DFT results

r2SCAN run on Pt2GaSb (P-6m2, no. 187) finished: calculated band gap with SOC = 0.00 eV
r2SCAN run on ordered Ga0.875Al0.125P (F-43m, no. 216), 600 K finished: lattice thermal conductivity = 27 W/mK, lattice contribution to thermal conductivity in the isotopically pure limit = 28 W/mK, lattice thermal conductivity at a crystallite size of 100 nm = 8.7 W/mK, phononic thermal diffusivity = 14 mm²/s, ρc_v = 1.96 MJ/(m³ K), heat-capacity-weighted anharmonic linewidth (% of frequency) = 1.4